Simulation summary

formula & space group & system & functional & migration barrier for interstitial Cu along the easiest path, by a learned potential [eV] \\
\hline
ScHf$_2$NbC$_3$N & No. 51 & ion: Cu, by: interstitial, directions: 1 & a learned potential (on structures that it relaxed and DFT didn't) & 1.58 \\